Crystal & Symmetry & Functional & Result \\
\hline
wurtzite cadmium telluride & - & DFT-r2SCAN & unit cell volume 141.2 Å³; number of formula units Z 2; volume per atom 35.29 Å³ \\
Pb5Zr2Ti3O15 & Cm & DFT-r2SCAN & unit cell volume (50 atoms) 675.5 Å³ \\
orthorhombic SiP2 & Pbam & PET-OMat-S+D3(BJ) (machine-learned potential) & unit cell volume (Z = 8) 459.4 Å³ \\
Hg2PCl2 & C2/m & DFT-r2SCAN & cell volume (Z = 4) 481.2 Å³ \\
LaInGe2 & P-3m1 & MACE-MPA-0 (machine-learned potential) & unit-cell volume 204.1 Å³; number of atoms in the cell 8 \\
BaPb3 & Pm-3m & PET-OMAD-S (machine-learned potential) & unit cell volume 127.9 Å³; number of formula units Z 1 \\
La4Ru2Pd & Fdd2 & DFT-r2SCAN & volume of the unit cell (Z = 8) 1485 Å³ \\
strontium orthogermanate & P-3m1 & DFT-r2SCAN & volume of the conventional unit cell 240.5 Å³; number of formula units Z 2 \\
Nb2VAl3 & C2/m & SCAN+rVV10 & conventional cell volume 188.2 Å³; number of atoms in the cell 12 \\
Y3AgZn2 & P4/mmm & vdW-DF2 & unit-cell volume (6 atoms) 147.9 Å³ \\
Sr2RuCdO6 & C2/m & SevenNet-l3i5 (machine-learned potential) & volume of the unit cell 278.6 Å³; number of atoms in the cell 20; volume per atom 13.93 Å³ \\
Ga2NAs & P3m1 & MACE-MPA-0 (machine-learned potential) & conventional cell volume 69.26 Å³; number of atoms in the cell 4 \\